- rhombohedral AlH₆AsO₆ [R3, rhombohedral]: r²SCAN+rVV10 density ρ 3.15 g cm⁻³, E_hull (compound itself excluded from the hull) 137 meV per atom, cohesive energy 4.11 eV/atom
- Mg5ScAl7Si5N18 [P1]: r²SCAN density ρ 3.23 g cm⁻³, E_hull (compound itself excluded from the hull) 25 meV per atom
- cubic Cd₂Ni₂Zr₅Mg₃ [F4̄3m, cubic]: r²SCAN density ρ 5.93 g cm⁻³, E_hull (compound itself excluded from the hull) 5 meV per atom, cohesive energy 3.97 eV/atom, electronic density of states at the Fermi level N(EF) 0.64 per eV per atom
- cubic AgLi₃Cl₄ [Pm3̄m, cubic]: GGA-PBEsol density ρ 3.116 g cm⁻³, mean distance to the closest neighbouring atom 2.622 Å, unit-cell edge length a 5.243 Å, mean separation ⟨d⟩ between silver and its 6 closest neighbors 2.622 Å, mean separation ⟨d⟩ between lithium and its 6 closest neighbors 2.622 Å
- orthorhombic CdHgMg [Pnma, orthorhombic]: r²SCAN density ρ 8.77 g cm⁻³, cohesive energy 1.20 eV/atom, electronic density of states at the Fermi level N(EF) 0.323 per eV per atom
- hexagonal Zn₂CuK₃As₃ [P6̄2m, hexagonal]: r²SCAN+rVV10 density ρ 3.90 g cm⁻³, E_hull (compound itself excluded from the hull) 45 meV per atom, cohesive energy 2.64 eV/atom, electronic density of states at the Fermi level N(EF) 0.20 per eV per atom
- Fe3O2F5 [C2]: r²SCAN+U density ρ 4.33 g cm⁻³, E_hull (compound itself excluded from the hull) 22 meV per atom
- tetragonal AlNi₆Ta [P4/mmm, tetragonal]: r²SCAN density ρ 10.14 g cm⁻³, cohesive energy 5.34 eV/atom, electronic density of states at the Fermi level N(EF) 0.137 per eV per atom
- tetragonal TiZr₂TaN₄ [P4/mmm, tetragonal]: GGA-PBEsol density ρ 8.915 g cm⁻³, mean distance to the closest neighbouring atom 2.216 Å, unit-cell edge length a 4.431 Å, c lattice constant 4.433 Å, mean Ta-site bond distance (CN = 6) 2.216 Å
- L12 Rh₃Nb: r²SCAN density ρ 11.54 g cm⁻³, E_hull (compound itself excluded from the hull) 7 meV per atom, cohesive energy 6.26 eV/atom, electronic density of states at the Fermi level N(EF) 0.50 per eV per atom
- hexagonal beryllium difluoride (BeF₂) [P6₁, hexagonal]: r²SCAN density ρ 2.00 g cm⁻³, E_hull (compound itself excluded from the hull) 10 meV per atom, cohesive energy 5.35 eV/atom [experiment: BeF2 (amorphous, glass): density = 1.982 g/cm³; BeF2 (β-cristobalite, Fd-3m): cohesive energy = 5.195 eV per atom]
- TcO2 [P21/c]: r²SCAN density ρ 6.67 g cm⁻³, E_hull (compound itself excluded from the hull) -233 meV per atom, cohesive energy 5.65 eV/atom [experiment: density = 6.9 g/cm³]